DFT results

| Crystal | Symmetry | Functional | Remark | Lowest optical phonon frequency at Γ (imaginary shown as negative) [cm^-1] |
|---|---|---|---|---|
| monoclinic MnS6V2 | C2/m | r2SCAN+D3(BJ) | doubtful | 108.4 |